1. F-43m AlP(110) on P42/mnm SnO2(100), fit 2: r2SCAN+rVV10 with HSE06 band edges barrier height for holes going from AlP to SnO₂ 2.29 eV, barrier height for electrons going from SnO₂ to AlP 1.70 eV
2. B3 BeTe(100)/orthorhombic SrBi₂Ta₂O₉(100) heterojunction: r2SCAN+rVV10 with HSE06 band edges barrier height for holes going from BeTe to SrBi₂Ta₂O₉ 2.57 eV, barrier height for electrons going from SrBi₂Ta₂O₉ to BeTe 1.21 eV
3. t-HfO₂(100)/monoclinic YTaO₄(001) heterojunction: r2SCAN+rVV10 with HSE06 band edges barrier height for holes going from HfO₂ to YTaO₄ 0.50 eV, barrier height for electrons going from YTaO₄ to HfO₂ 1.17 eV
4. tetragonal TeO₂(100)/tetragonal La₂O₂Te(101) heterojunction: r2SCAN+rVV10 with HSE06 band edges barrier height for holes going from TeO₂ to La₂O₂Te -2.47 eV, barrier height for electrons going from La₂O₂Te to TeO₂ -0.96 eV
5. cubic ZnS(110)/tetragonal SnO₂(100) heterojunction: r2SCAN+rVV10 with HSE06 band edges barrier height for holes going from ZnS to SnO₂ 2.15 eV, barrier height for electrons going from SnO₂ to ZnS 2.70 eV
6. orthorhombic PtO₂(110)/cubic PbSe(100) heterojunction: r2SCAN+rVV10 with HSE06 band edges barrier height for holes going from PtO₂ to PbSe -1.23 eV
7. P-4m2 Ga2AsP(100) [zincblende (110)] on P-4m2 AlGaAs2(112) [zincblende (110)], fit 2: r2SCAN+rVV10 with dielectric-dependent hybrid r2SCAN band edges (remark: not checked against measurements) barrier height for holes going from Ga₂AsP to AlGaAs₂ 0.10 eV, barrier height for electrons going from AlGaAs₂ to Ga₂AsP 0.09 eV
8. rhombohedral BaTiO₃(112̄0)/cubic PbS(100) heterojunction: r2SCAN+rVV10 with HSE06 band edges barrier height for holes going from BaTiO₃ to PbS -2.50 eV
9. rhombohedral MgCN₂(011̄2)/orthorhombic Ca₂SiO₄(110) heterojunction, coincidence cell 2: r2SCAN+rVV10 with HSE06 band edges barrier height for holes going from MgCN₂ to Ca₂SiO₄ -2.07 eV, barrier height for electrons going from Ca₂SiO₄ to MgCN₂ -2.97 eV
10. F-43m CdS(100) on I41/amd Mg2NF(001): r2SCAN+rVV10 with HSE06 band edges barrier height for holes going from CdS to Mg₂NF -0.57 eV, barrier height for electrons going from Mg₂NF to CdS -2.13 eV
11. trigonal BaZnO₂(011̄2)/orthorhombic BaMgF₄(010) heterojunction: r2SCAN+rVV10 with HSE06 band edges barrier height for holes going from BaZnO₂ to BaMgF₄ 3.88 eV, barrier height for electrons going from BaMgF₄ to BaZnO₂ -1.60 eV
12. cubic Ca₃SnO(100)/orthorhombic NdBO₃(101) heterojunction: r2SCAN+rVV10 with HSE06 band edges (remark: 4f levels left out) barrier height for holes going from Ca₃SnO to NdBO₃ 5.56 eV, barrier height for electrons going from NdBO₃ to Ca₃SnO -0.62 eV